Formula; Space group; Functional; Result
L10 AuAg; P4/mmm; vdW-DF-C09; unit-cell volume (Z = 1) 34.11 Å³
HfZrO₄; I4₁/a; GGA-PBEsol; "unit-cell volume 262.7 Å³; number of atoms in the cell 24"